Simulation summary

DFT-LDA predicts that PbCdTe₂ in C2/m, monoclinic has a calculated E_gap of 0.00 eV.
r²SCAN predicts that BaPt₂AlSn in P2₁/m, monoclinic has a calculated E_gap of 0.00 eV.
r²SCAN gives Sr₂RhN₂ in I4/mmm, tetragonal a calculated E_gap of 0.00 eV.
HSE gives SrLa₂Te₄ in I4̄2d, tetragonal a calculated E_gap of 1.89 eV.
Experimentally, unstrained AgInSe2 (I-42d) has a band gap of 1.18 eV. vdW-DF2 gives AgInSe₂ (silver indium selenide) in P4₂/m, tetragonal (-1% [100] uniaxial strain) a calculated E_gap of 2.12 eV.
HSE predicts that La2MnCuAs2O2 in P-4m2 has a calculated E_gap of 0.00 eV.
HSE gives MnIr₃Al₂ in P3̄m1, trigonal (under 20 GPa) a calculated E_gap of 0.00 eV.
evGW0@r2SCAN gives ordered Na₂Si₀.₅Ge₀.₅O₃ in Cm, monoclinic (superlattice, 1/1 stacking) a calculated E_gap of 6.66 eV.
r2SCAN+rVV10 gives BaHgBr₆ in P2/m, monoclinic a calculated E_gap of 1.91 eV.
rVV10 predicts that ordered HfPtS₃Te₀.₅Se₀.₅ in P1, triclinic (remark: doubtful: the gap is so narrow that the bands may be crossed or inverted) has a calculated E_gap of 0.13 eV.
HSE06@PBE predicts that InAl₅N₆ in P3m1, trigonal (under biaxial strain of -2% in the (0001) plane) has a calculated E_gap of 2.43 eV.
HSE predicts that Li2U4W4O25 in C2/c has a calculated E_gap of 3.88 eV.
HSE predicts that a random alloy of Y0.208In1.792O3 in Ia-3 has a calculated E_gap of 2.88 eV.
r²SCAN gives Nb₃Pd₂ in I4/mmm, tetragonal a calculated E_gap of 0.00 eV.
When LaGaO3 (orthorhombic perovskite, Pnma) is measured, the band gap is 4.4 eV. HSE predicts that rhombohedral LaGaO3 in R-3c has a calculated E_gap of 5.47 eV.
vdW-DF predicts that BaGeAs2O8 in C2/m has a calculated E_gap of 3.07 eV.
r2SCAN+rVV10 gives Sn4Te3Se in Cmmm a calculated E_gap of 0.00 eV.
TASK gives Cu₃TeS₃F in R3m, rhombohedral a calculated E_gap of 0.67 eV.
DFT-LDA predicts that MgSiSb2 in I-42d has a calculated E_gap of 0.86 eV.
GLLB-SC predicts that Zn₄O₃S in I4̄2m, tetragonal has a calculated E_gap of 2.22 eV.
vdW-DF2 predicts that CuLuS2 in R-3m has a calculated E_gap of 1.63 eV.
HSE predicts that a (100) slab of Mg₆CuZn in I4/mmm, tetragonal (slab thickness = 6.6 Å) has a calculated E_gap of 0.00 eV.
HSE gives Zn2Ge2P2SbAs in P1 (+1.6% biaxial strain in the (001) plane) a calculated E_gap of 1.05 eV.
r²SCAN gives SrY₂F₈ in C2/m, monoclinic (-1.5% [001] uniaxial strain) a calculated E_gap of 7.89 eV.